{"formula": "orthorhombic FeB4", "xc": "revTPSS", "unit cell volume (10 atoms) [Å³]": 70.34}
{"formula": "Rh2CoNiAl4", "sg": "P4mm", "xc": "PET-OMat-S (machine-learned potential)", "unit-cell volume (8 atoms) [Å³]": 101.6}
{"formula": "Gd3CoGe2", "sg": "No. 62", "xc": "PBE+U", "unit-cell volume (Z = 4) [Å³]": 556.8}
{"formula": "Hf2Co7", "sg": "No. 12", "xc": "hybrid DFT (HSE06)", "remark": "doubtful: it relaxed to a cell whose proportions differ from the given one's by over 8%", "volume of the conventional unit cell [Å³]": 250.3, "number of atoms in the cell": 18, "volume per atom [Å³]": 13.90}